We ran DFT (r2SCAN) on CeCuCd [#189] and found that its states at the Fermi level per eV per atom of its element (Ce 5d) is 1.15, its states at the Fermi level per eV per atom of its element (Ce 4f) is 0.84, its states at the Fermi level per eV per atom of its element (Cu 3d) is 0.068 and its states at the Fermi level per eV per atom of its element (Cd 4d) is 0.012. When Fe5Co2 [R-3m] is calculated with DFT (r2SCAN), the states at the Fermi level per eV per atom of its element (Fe 3d) is 0.25 and the states at the Fermi level per eV per atom of its element (Co 3d) is 0.11. When LaRh3BAs [#63] is calculated with DFT (r2SCAN), the states at the Fermi level per eV per atom of its element (La 5d) is 0.35, the states at the Fermi level per eV per atom of its element (La 4f) is 0.050, the states at the Fermi level per eV per atom of its element (Rh 4d) is 0.40, the states at the Fermi level per eV per atom of its element (B 2p) is 0.094, the states at the Fermi level per eV per atom of its element (As 4s) is 0.012 and the states at the Fermi level per eV per atom of its element (As 4p) is 0.36. We ran DFT (r2SCAN) on Sc2Co4GaGe3 [#115] and found that its states at the Fermi level per eV per atom of its element (Sc 3d) is 0.88, its states at the Fermi level per eV per atom of its element (Co 3d) is 1.05, its states at the Fermi level per eV per atom of its element (Ga 4s) is 0.037, its states at the Fermi level per eV per atom of its element (Ga 4p) is 0.46, its states at the Fermi level per eV per atom of its element (Ge 4s) is 0.036 and its states at the Fermi level per eV per atom of its element (Ge 4p) is 0.34.